Simulation summary

## a-GeO₂, Nb_Ge, mean across sites
r2SCAN results
remark: the same calculation in HSE06 failed its lab check; a learned potential made the glass
(+1/0) donor level above the valence band: 3.60 eV
(0/-1) acceptor level above the valence band: 3.52 eV
(+1/-1) transition level above the valence band: 3.56 eV

## hexagonal Ta₂N(0001) surface (space group P3̄1m), terminated by a half-occupied layer of N, with 3 Ta beneath
r2SCAN results
scalar surface stress ½ Tr f (positive if tensile): 1.4 N/m

## Pt8AgAu (space group P2/m)
HSE06 results
DOS near E_F (about ±0.2 eV): 0.899 states/eV per atom

## Pm-3m Ni3Si(110) on F-43m AlAs(110)
r2SCAN+rVV10 results
remark: this method failed a lab check: work of separation
work per unit area to separate the interface into two free surfaces: 2.80 J/m2

## CsYCdSe₃ (space group Cmcm), Y_Cd
r2SCAN+rVV10 with HSE06 band edges results
remark: further charges may be stable
number of unpaired electrons (q = +1): 0.00
number of unpaired electrons (q = 0): 1

## NaMg₂InSe₂S₂ (space group Fmm2)
PBEsol results
polycrystalline P-wave velocity: 4.211 km/s
isotropic aggregate V_S: 1.902 km/s
elastic Debye temperature θ_D: 215.4 K

## a-SbTeSe (atomic ratio Sb:Te:Se = 15:10:75)
r2SCAN+rVV10 results
remark: a learned potential made the glass; this method failed its lab check; its conductivities tend to be low
Allen-Feldman thermal conductivity at room temperature: 0.144 W/m·K
D_th at room temperature: 0.112 mm²/s

## Ba₂CaSe₃ (space group P3̄m1), at 300 kelvin
r2SCAN+rVV10 results
cubic anharmonicity of the forces at classical thermal amplitudes as a percentage of the harmonic term: 19
percent 4-phonon contribution to τ⁻¹ of heat-carrying phonons: 10
Wigner coherence term as a percentage of total κ_L: 2